DFT results

- sodium uranium plutonium selenide Na2UPu2Se6 (C2/m, #12): r2SCAN+rVV10 μ0M 0.45 T
- intermetallic Ba8Ag3Au2 (Cmmm, #65): DFT-r2SCAN μ0M 0.011 T, spin polarization at the Fermi level 19 %
- titanium vanadium oxide TiV3O9 (C2/c, #15): DFT-r2SCAN μ0M 0.058 T, spin polarization at the Fermi level 97 %
- intermetallic Y8Ag2Ga (C2/m, #12): DFT-r2SCAN μ0M 0.035 T, spin polarization at the Fermi level 12 %
- zirconium titanium platinum nitride ZrTi2PtN (P4/mmm, #123): DFT-r2SCAN μ0M 0.025 T, spin polarization at the Fermi level 14 %
- NiRh2Cu (Pmm2): DFT-r2SCAN μ0M 0.51 T, spin polarization at the Fermi level -5 %
- rubidium sodium uranium chloride Rb2NaUCl8 (P2/m, #10): r2SCAN+U μ0M 0.026 T
- BaPu2O4 (Fd-3m): DFT-r2SCAN μ0M 0.87 T, spin polarization at the Fermi level 100 %
- indium vanadium oxide InVO3 (P-1, #2): r2SCAN+U μ0M 0.00 T, energy of the lowest non-ferromagnetic order relative to the ferromagnetic state -14 meV per magnetic atom
- intermetallic FePt2Cu3 (Fddd, #70): DFT-r2SCAN μ0M 0.52 T, spin polarization at the Fermi level -38 %
- intermetallic Zr3Cu2Zn (Cmmm, #65): DFT-r2SCAN μ0M 0.18 T, spin polarization at the Fermi level -33 %
- thallium silver plutonium chloride TlAgPuCl5 (C2/c, #15): r2SCAN+U μ0M 0.24 T
- Cs2VH4F10 (P21/c, #14): r2SCAN+U μ0M 0.046 T
- intermetallic Sc8IrIn2 (Immm, #71): DFT-r2SCAN μ0M 0.19 T, spin polarization at the Fermi level 47 %
- thallium lead plutonium bromide TlPbPuBr6 (P-31c, #163): r2SCAN+U μ0M 0.16 T
- Mn2Rh3Ge (P-3m1): DFT-r2SCAN μ0M 1.29 T, spin polarization at the Fermi level 46 %
- potassium neptunium vanadium selenide K3Np2VSe6 (C2/m, #12): r2SCAN+rVV10 μ0M 0.070 T
- intermetallic VRhIrZn (Pmm2, #25): DFT-r2SCAN μ0M 0.20 T, spin polarization at the Fermi level 17 %
- neptunium pentoxide (P2/c, #13): r2SCAN+U μ0M 0.41 T
- intermetallic Mg2Ni (I4/mmm, #139): DFT-r2SCAN μ0M 0.078 T, spin polarization at the Fermi level -9 %
- SrOsO3 (Pnma): DFT-r2SCAN μ0M 0.38 T, spin polarization at the Fermi level -90 %
- Mn3Fe2 (P4132): DFT-r2SCAN μ0M 1.34 T, spin polarization at the Fermi level -28 %
- half-Heusler YbPdSb: DFT-r2SCAN μ0M 0.077 T, spin polarization at the Fermi level -82 %
- nickel phosphide Ni8P (I4/mmm, #139): DFT-r2SCAN μ0M 0.50 T, spin polarization at the Fermi level -48 %